{"formula": "Ti3Zr2HfN6", "sg": "P2/m, monoclinic", "case": "neutral C interstitial, 24-atom cell", "xc": "N12", "density of states within about 0.4 eV of the Fermi level [states/eV per atom]": 0.384}
{"formula": "Ti2TaAl9", "sg": "Fmmm", "case": "neutral Al vacancy (site 2 of 4), 36-atom cell", "xc": "PBEsol", "density of states within about 0.4 eV of the Fermi level [states/eV per atom]": 0.463}
{"formula": "LiSr4Fe3O12", "sg": "Im-3m", "case": "neutral O interstitial, 40-atom cell", "xc": "r2SCAN", "density of states within about 0.4 eV of the Fermi level [states/eV per atom]": 0.194, "spin polarisation near the Fermi level [%]": -0.44, "largest spin moment on one atom [μB]": 2.883}
{"formula": "IrTi", "sg": "Cmcm, orthorhombic", "case": "(010) facet, 12.2 Å film", "xc": "r2SCAN+SOC", "density of states within about 0.4 eV of the Fermi level [states/eV per atom]": 0.869}
{"formula": "SnGe8Pb3", "sg": "Pmm2", "case": "at 0.5 GPa", "xc": "PBEsol", "density of states within about 0.4 eV of the Fermi level [states/eV per atom]": 0.175}
{"formula": "AlTa2Hf2C3", "sg": "P6_3/mmc, hexagonal", "xc": "LDA", "density of states within about 0.4 eV of the Fermi level [states/eV per atom]": 0.248}
{"formula": "Mo2WTi3B4", "sg": "Amm2, orthorhombic", "case": "neutral H interstitial, 30-atom cell", "xc": "PBEsol", "density of states within about 0.4 eV of the Fermi level [states/eV per atom]": 0.337}
{"formula": "Co2ZrLaGe2", "sg": "P-3m1, trigonal", "xc": "LDA (VWN)", "density of states within about 0.4 eV of the Fermi level [states/eV per atom]": 0.679}
{"formula": "Mg4Zn3", "sg": "P6/mmm", "xc": "r2SCAN", "density of states within about 0.4 eV of the Fermi level [states/eV per atom]": 0.293}
{"formula": "W3NbS4Se4", "sg": "P-6m2, hexagonal", "case": "-2% biaxial strain in the (0001) plane", "xc": "GFN1-xTB (tight binding)", "density of states within about 0.4 eV of the Fermi level [states/eV per atom]": 0.482}
{"formula": "Ta3Nb3W4Mo4", "sg": "Amm2", "case": "Amm2 order with 67% unlike pairs", "xc": "SOGGA", "density of states within about 0.4 eV of the Fermi level [states/eV per atom]": 0.637}
{"formula": "Ni2MoV5", "sg": "P-4m2, tetragonal", "xc": "r2SCAN", "density of states within about 0.4 eV of the Fermi level [states/eV per atom]": 1.262, "shear modulus (Hill average) [GPa]": 102.8, "Young's modulus (Hill average) [GPa]": 267.1, "highest zone-centre vibration of the computed cell [cm⁻¹]": 318.1, "energy of mixing from V3Ni and Mo3Ni in the Pm-3n structure [meV/atom]": -0.007, "Poisson's ratio (Hill average)": 0.300}
{"formula": "CrPSiO", "sg": "Pmc21", "case": "spins parallel", "xc": "PBEsol", "density of states within about 0.4 eV of the Fermi level [states/eV per atom]": 0.472, "spin polarisation near the Fermi level [%]": -10.10, "largest spin moment on one atom [μB]": 3.273}
{"formula": "Ba6Bi3N2", "sg": "I4/mmm", "case": "+2% uniaxial strain along [110], other dimensions held", "xc": "HSE06", "remark": "doubtful: it relaxed to a cell whose proportions differ from the given one's by over 8%", "density of states within about 0.4 eV of the Fermi level [states/eV per atom]": 0.583, "energy relative to the unstrained cell [meV/atom]": 2.283, "uniaxial stress, positive in tension [GPa]": 0.994}
{"formula": "Al3RhRu2", "sg": "P-3m1, trigonal", "case": "neutral Al-site vacancy (next to 2 Rh and 6 Ru), 36-atom cell", "xc": "TM", "density of states within about 0.4 eV of the Fermi level [states/eV per atom]": 0.697}
{"formula": "Al3Lu9O2", "sg": "P-3m1, trigonal", "case": "on the lattice of Sc9Al3O2", "xc": "PBEsol", "density of states within about 0.4 eV of the Fermi level [states/eV per atom]": 0.617}
{"formula": "Al6OsReU4", "sg": "P-3m1, trigonal", "case": "+4.5% uniaxial strain along [0001], other dimensions held", "xc": "LDA", "density of states within about 0.4 eV of the Fermi level [states/eV per atom]": 1.702, "spin polarisation near the Fermi level [%]": 32.52, "largest spin moment on one atom [μB]": 1.634, "energy relative to the unstrained cell [meV/atom]": 23.86, "uniaxial stress, positive in tension [GPa]": 9.673}
{"formula": "TaHf2SSe5", "case": "Bi-for-Ta substitution in a sheet, 1 in 5", "xc": "r2SCAN", "density of states within about 0.4 eV of the Fermi level [states/eV per atom]": 0.222}
{"formula": "Al2Pd5", "sg": "C2/c, monoclinic", "case": "Ag-for-Pd substitution (12-fold site), 1 in 20", "xc": "LDA", "density of states within about 0.4 eV of the Fermi level [states/eV per atom]": 0.350}
{"formula": "Ru3ZrC", "sg": "Pm-3m, cubic", "case": "Ta-for-Zr substitution, 1 in 8", "xc": "r2SCAN", "density of states within about 0.4 eV of the Fermi level [states/eV per atom]": 0.315}
{"formula": "monoclinic BaBiO3", "sg": "C2/m", "case": "C substituting for O (3-fold site), 8.33% C", "xc": "WC", "density of states within about 0.4 eV of the Fermi level [states/eV per atom]": 0.186}
{"formula": "Co2Fe3Mn3", "sg": "P2_1/m, monoclinic", "case": "2 + 2 superlattice", "xc": "r2SCAN", "remark": "doubtful: the average over energy may be far from the value at the Fermi level itself, and can even change the other way", "density of states within about 0.4 eV of the Fermi level [states/eV per atom]": 1.126}
{"formula": "Rh3Y2Ge", "sg": "R-3m, rhombohedral", "case": "La-for-Y substitution, 1 in 8", "xc": "HSE12s", "density of states within about 0.4 eV of the Fermi level [states/eV per atom]": 0.397}
{"formula": "SnInAg6", "sg": "Cmmm, orthorhombic", "case": "1 + 1 superlattice", "xc": "LDA", "density of states within about 0.4 eV of the Fermi level [states/eV per atom]": 0.272}
{"formula": "Al5Ga3N7P", "sg": "P3m1, trigonal", "xc": "AM05", "density of states within about 0.4 eV of the Fermi level [states/eV per atom]": 0.061}
{"formula": "In3AuPd12", "sg": "P4/mmm, tetragonal", "case": "neutral Pd-site vacancy (site 5 of 5), 32-atom cell", "xc": "BEEF-vdW", "density of states within about 0.4 eV of the Fermi level [states/eV per atom]": 0.761}
{"formula": "NbPbO3", "sg": "Pm-3m, cubic", "case": "In-for-Pb substitution, 14.3% In", "xc": "r2SCAN", "density of states within about 0.4 eV of the Fermi level [states/eV per atom]": 0.319}
{"formula": "ordered SnSSe0.75Te0.25", "sg": "P3m1, trigonal", "xc": "r2SCAN+D3(BJ)", "density of states within about 0.4 eV of the Fermi level [states/eV per atom]": 0.157}
{"formula": "YMg2Si2", "sg": "P4/mmm, tetragonal", "xc": "PBEsol", "density of states within about 0.4 eV of the Fermi level [states/eV per atom]": 0.344}
{"formula": "NdPd3S4", "sg": "Pm-3n", "case": "neutral H interstitial, 32-atom cell", "xc": "PBEsol", "density of states within about 0.4 eV of the Fermi level [states/eV per atom]": 0.792, "spin polarisation near the Fermi level [%]": 63.11, "net spin moment of the cell [μB]": 12.3, "largest spin moment on one atom [μB]": 3.091}
{"formula": "ordered Hf0.5Zr1.5SnN", "sg": "P3m1, trigonal", "case": "neutral N-site vacancy (next to 3 Hf and 3 Zr), 32-atom cell", "xc": "r2SCAN", "density of states within about 0.4 eV of the Fermi level [states/eV per atom]": 0.469}
{"formula": "ScAgZn4", "sg": "P63mc", "xc": "HSE06", "density of states within about 0.4 eV of the Fermi level [states/eV per atom]": 0.406}